With r2SCAN, we obtain for the Zn2TlSb2(101) surface (No. 108) a specific surface energy of 0.39 J m-2. With r²SCAN-L, we obtain for UCu5 (No. 216) a DOS near EF (about ±0.2 eV) of 1.677 states/eV per atom. With r²SCAN+rVV10, we obtain for Sr8Bi5Se (I-4) (remark: metallic, and in good metals electrons carry most of the heat) a ratio of bulk to shear moduli (K/G) of 1.94, a longitudinal wave velocity of 3.04 km s⁻¹, a transverse speed of sound of 1.68 km s⁻¹, a Debye-averaged speed of sound of 1.87 km s⁻¹, a Debye temp. of 169 K and a minimum lattice contribution to the thermal conductivity of 0.33 W/m-K. Calculations on the interface between Ag(111) and BeAl2O4(101) with r²SCAN+rVV10 (remark: this method failed a lab check: a work of adhesion's change between two substrates) yield a reversible work per unit area to separate the interface into two free surfaces of 0.81 J m-2, a Wad (capped at 2γ_metal) of 0.81 J m-2 and a θc of 110 degrees. With r2SCAN, we obtain for Tl2BeSnF6 (No. 1) a distance to the convex hull of 38 meV per atom, an atomization energy per atom of 4.19 eV/atom, a density ρ of 6.02 g cm⁻³ and a formation energy per atom including spin-orbit coupling of -2.497 eV/atom. With r²SCAN+rVV10, we obtain for MgCdTe2 (No. 156) a volume per atom of 30.9 Å3/atom. With LDA, we obtain for AlBAs2 (No. 115) (-3% biaxial strain in (100), no Poisson relaxation) a calculated min. direct gap of 0.191 eV. Calculations on KBa3RuO6 (R-3c) with r2SCAN yield a maximum integrated spin magnetization within an atomic sphere of 1.58 Bohr magnetons, a mean spin-splitting energy over the uppermost 1 eV of the occupied bands of 0.011 eV, a mean spin-splitting energy over the first 1 eV of the unoccupied bands of 0.004 eV and an E(best non-AM order) − E(best AM order) of 4.3 meV per magnetic atom. Calculations on Fm-3m TaN(100) on I41/amd Sn(110) with r²SCAN+rVV10 yield a work per unit area to separate the interface into two free surfaces of 1.48 J m-2, a shortest interfacial contact distance of 2.92 Å and a ΔΦ (film relative to the substrate) of -1.49 eV. With r²SCAN+rVV10 with HSE06 band edges, we obtain for TiO2(100) (P4_2/mnm)/ZrCoBi(110) a ΔEv (film relative to the substrate) of -2.45 eV and a ΔEc (film relative to the substrate) of -0.37 eV. Calculations on LiMgCrO4 (No. 63) with r²SCAN+U yield a distance to the convex hull of 59 meV per atom and a density ρ of 3.31 g cm⁻³. Calculations on CaAg2Ga4 (No. 12) with r2SCAN yield a wavelength at the reflectance minimum of 510 nm and a reflectance at the dip of 65 %.